r²SCAN+rVV10 run on RbNaB₂Cl₈ (No. 166) finished: electron mass (in the ab plane) = 0.77 m_e, electron mass (along c) = 1.1 m_e
r2SCAN run on K₂Cr₂HAsO₁₀ (No. 145) finished: electron mass (in the ab plane) = 11 m_e, electron mass (along c) = 9.3 m_e
r2SCAN run on magnesium manganese selenide (MgMn₂Se₃) (No. 71) finished: electron mass (along a) = 0.67 m_e, electron mass (along c) = 0.82 m_e, electron mass (along b) = 4.2 m_e
r²SCAN+rVV10 run on cesium barium arsenide (CsBaAs) (No. 62) finished: electron mass (along c) = 0.44 m_e, electron mass (along a) = 0.57 m_e, electron mass (along b) = 0.66 m_e
r2SCAN run on rubidium thallium zinc fluoride (RbTlZnF₆) (No. 149) finished: electron mass (in the ab plane) = 0.78 m_e, electron mass (along c) = 1.2 m_e
r2SCAN run on magnesium vanadium cobalt antimonide (MgV₂Co₃Sb₃) (No. 9) finished: electron mass (at 9° from [101]) = 1.8 m_e, electron mass (at 9° from [10−1]) = 2.4 m_e, electron mass (along b) = 2.7 m_e
r²SCAN+rVV10 run on potassium sodium cadmium bromide (K₂NaCdBr₅) (No. 36) finished: electron mass (along a) = 0.34 m_e, electron mass (along c) = 0.40 m_e, electron mass (along b) = 0.61 m_e
r²SCAN+rVV10 run on ThCl4 (I41/amd) finished: electron mass (in the ab plane) = 14 m_e, electron mass (along c) = 30 m_e
r²SCAN+rVV10 run on Rb2TeI4 (I4/mmm) finished: electron mass (in the ab plane) = 0.34 m_e, electron mass (along c) = 14 m_e
r²SCAN+rVV10 run on rubidium silver chloride (Rb₄AgCl₆) (No. 128) finished: electron mass (along c) = 1.1 m_e
r²SCAN+U run on bismuth magnesium cobalt oxide (BiMg₃₀CoO₃₂) (No. 123) finished: electron mass (in the ab plane) = 0.58 m_e, electron mass (along c) = 0.61 m_e
r²SCAN+U run on Li3Cr3GeO8 (R-3m) finished: electron mass (in the ab plane) = 1.9 m_e
r2SCAN run on silver cadmium fluoride (AgCdF₄) (No. 140) finished: electron mass (in the ab plane) = 25 m_e, electron mass (along c) = 35 m_e
r2SCAN run on CaS2 (I4/mcm) finished: electron mass (in the ab plane) = 0.45 m_e, electron mass (along c) = 2.4 m_e
r²SCAN+rVV10 run on europium ytterbium iodide (EuYbI₄) (No. 10) finished: electron mass (along b) = 0.45 m_e, electron mass (along c) = 0.46 m_e, electron mass (along a) = 2.2 m_e
r²SCAN+U+rVV10 run on cesium manganese palladium bromide (CsMn₂PdBr₈) (No. 2) finished: electron mass (at 5° from [111]) = 0.89 m_e, electron mass (at 22° from b) = 3.8 m_e, electron mass (at 29° from [10−1]) = 33 m_e
r²SCAN+U run on CsNiInF6 (Imma) finished: electron mass (along b) = 0.56 m_e, electron mass (along c) = 0.63 m_e, electron mass (along a) = 0.64 m_e
r²SCAN+rVV10 run on KInS2 (C2/c) finished: electron mass (at 3° from a) = 0.29 m_e, electron mass (along b) = 0.30 m_e, electron mass (at 3° from the normal to the ab plane) = 0.40 m_e
r²SCAN+rVV10 run on NbSeSBr₂ (No. 2) finished: electron mass (at 15° from [110]) = 0.87 m_e, electron mass (at 16° from c) = 3.6 m_e, electron mass (at 13° from [1−11]) = 4.4 m_e
r2SCAN run on lithium copper magnesium fluoride (Li₂CuMgF₆) (No. 1) finished: electron mass (at 2° from c) = 11 m_e
r²SCAN+rVV10 run on RbCmS₂ (No. 194) finished: electron mass (in the ab plane) = 0.63 m_e, electron mass (along c) = 0.77 m_e
r²SCAN+rVV10 run on Tl₃Pb₂SbS₆ (No. 12) finished: electron mass (at 3° from a) = 0.29 m_e, electron mass (at 3° from the normal to the ab plane) = 0.57 m_e, electron mass (along b) = 0.64 m_e
r²SCAN+rVV10 run on LiTeO₂Br (No. 11) finished: electron mass (along b) = 0.41 m_e, electron mass (at 4° from [10−1]) = 3.3 m_e, electron mass (at 13° from [101]) = 7.4 m_e
r2SCAN run on sodium hexafluoroplatinate (No. 136) finished: electron mass (in the ab plane) = 3.2 m_e